G0W0 from r2SCAN, before the exciton gives pyrite-type MgSe2 a calculated G₀W₀ quasiparticle gap (excitonic effects neglected) of 3.26 eV.

G0W0 from r2SCAN, before the exciton predicts that double perovskite WZnBa2O6 has a calculated G₀W₀ quasiparticle gap (excitonic effects neglected) of 4.81 eV.